DFT results

| Compound | Space group | Case | Method | Result |
|---|---|---|---|---|
| CaMoN3 | C2/m | - | HSE06 + SOC | relaxation-time-normalized electrical conductivity of the undoped crystal at 900 K 0.00059 ×10¹⁸ per Ω m s |
| HoAgTe2 | P-42_1m | - | r²SCAN+rVV10 | K/μ 2.03; P-wave velocity VP 3.27 km/s; S-wave velocity VS 1.78 km/s; average sound velocity 1.99 km/s; ΘD 193 K; κph,min 0.40 W/(m·K) |
| Zr5Sb3As | P6_3/mcm | - | PBEsol + SOC | temperature coefficient of resistivity at 300 K 0.36 % per K; electrical resistivity at 77 K 11 micro-ohm cm; ρ_wire (8 nm, 300 K, best of three axes) 58 micro-ohm cm; current-weighted MFP at 300 K 3.2 nm; transport relaxation time τtr (Drude model, 300 K) 7.9 fs; electronic thermal conductivity κe at 300 K estimated using the Wiedemann-Franz law 11 W/(m·K) |
| MnFe5 | Amm2 | - | r²SCAN | volume magnetization μ0M 2.73 T; DOS spin polarization at EF -61 % |
| La3Cu3Sb4 | I-43d | - | HSE06 | calculated lowest direct bandgap 0.574 eV; median energy of optical transitions 2.622 eV |
| Ca3Pd8Bi | R3m | - | r²SCAN | average atomic basin volume of calcium from Bader analysis 13.4 Å^3; average atomic basin volume of palladium from Bader analysis 20.1 Å^3; average atomic basin volume of bismuth from Bader analysis 25.2 Å^3 |
| BiSe2 | C2/m | - | r²SCAN + SOC | valence-band spin splitting Δv 0.00 meV; valence-band spin-splitting coefficient α 0.00 eV Å; conduction-band spin splitting Δc 0.00 meV; spin-splitting parameter α of the conduction band 0.00 eV Å |
| Cu2B2SeS3 | C2 | Se vacancy | r²SCAN with HSE06 band edges | (2+/0) defect level above the top of the valence band 0.52 eV; (2+/0) defect level below the bottom of the conduction band 2.05 eV; (0/-) defect level above the top of the valence band 1.37 eV; (0/-) defect level below the bottom of the conduction band 1.20 eV; (-/2-) defect level above the top of the valence band 2.01 eV; (-/2-) defect level below the bottom of the conduction band 0.56 eV |
| H6O2ICl | R3m | (0001) plane strained biaxially by -3% | rVV10 | calculated band-gap energy 4.00 eV |
| Ca6Ag2Sn7 | C2/m | - | r²SCAN | calculated band-gap energy 0.00 eV |
| Co5Al6 | Immm | - | optB88-vdW | average DOS within approximately ±0.4 eV of the Fermi level 0.456 states/eV per atom |
| BaAgSb | P6_3/mmc | - | r²SCAN+rVV10 | CBM effective mass 0.30 m_0 |